Simulation summary

Q: What does r2SCAN give for Lu2Y (space group P6/mmm)?
A: The net magnetic moment is 0.00 μB/formula unit.

Q: What does r2SCAN give for Ni6Ga2Al5 (space group P4/mmm)?
A: The net magnetic moment is 0.00 μB/formula unit.

Task: estimate the r2SCAN+rVV10 result for Rb2Cr3Te2S2 (space group Fmm2) (remark: the magnetic order is undecided).
Answer: net magnetic moment 0.00 μB/formula unit

Task: estimate the r2SCAN result for YSiS (space group P3m1).
Answer: net magnetic moment 0.00 μB/formula unit

Task: estimate the r2SCAN+U result for Sr2CoTaO6 (space group Fm-3m).
Answer: net magnetic moment 0.00 μB/formula unit

Q: What does r2SCAN+rVV10 give for Ba3SiO (space group Cmcm)?
A: The net magnetic moment is 0.00 μB/formula unit.

Task: estimate the r2SCAN+rVV10 result for La3Ac3B2N7 (space group Cm).
Answer: net magnetic moment 0.00 μB/formula unit

Q: What does r2SCANh give for Ti3SnO8 (space group P2/m)?
A: The net magnetic moment is 0.00 μB/formula unit.

Task: estimate the r2SCAN result for Ca2CuFeO3Se (space group P4/nmm).
Answer: net magnetic moment 0.00 μB/formula unit

Q: What does r2SCAN give for CaAu2Cd5 (space group Immm)?
A: The net magnetic moment is 0.00 μB/formula unit.

Q: What does r2SCAN give for Ag3Ni2O6 (space group P6_3/mcm)?
A: The net magnetic moment is 1.00 μB/formula unit.

Q: What does PBEsol give for CrGaF6 (space group R-3)?
A: The net magnetic moment is 3.00 μB/formula unit.

Q: What does PBE give for trinickel disulphide (space group R32)?
A: The net magnetic moment is 0.00 μB/formula unit.

Q: What does r2SCAN+rVV10 give for ZrCoGa (space group P-62m) (remark: the magnetic order is undecided)?
A: The net magnetic moment is 0.27 μB/formula unit.

Task: estimate the PBE result for Zr3Ni3Sb4 (space group I-43d).
Answer: net magnetic moment 0.00 μB/formula unit

Q: What does r2SCAN give for LaHfGa (space group P4/nmm)?
A: The net magnetic moment is 0.00 μB/formula unit.

Q: What does PBE give for PtCo3Si4 (space group P4mm) (remark: another spin order may be lower)?
A: The net magnetic moment is 1.12 μB/formula unit.

Task: estimate the r2SCAN result for Rb6K12Tm5IrV12O48 (space group P-31m) (remark: 4f moments left out).
Answer: net magnetic moment 0.00 μB/formula unit

Task: estimate the TM result for CdMnSSe (space group Pmm2) (remark: another spin order may be lower).
Answer: net magnetic moment 5.00 μB/formula unit

Q: What does TPSS give for RuAg2Cu3 (space group P3m1) (remark: another spin order may be lower)?
A: The net magnetic moment is 0.78 μB/formula unit.

Q: What does r2SCAN give for CaLa2Ru6P6 (space group Immm)?
A: The net magnetic moment is 0.00 μB/formula unit.

Q: What does r2SCAN give for GdB2C2 (space group P4/mbm)?
A: The net magnetic moment is 0.00 μB/formula unit.

Task: estimate the r2SCAN+U+rVV10 result for Mo(OH)3·H2O (space group Pc).
Answer: net magnetic moment 0.00 μB/formula unit

Q: What does r2SCAN give for DyNiGe2 (space group Cmcm) (remark: 4f moments left out)?
A: The net magnetic moment is 0.00 μB/formula unit.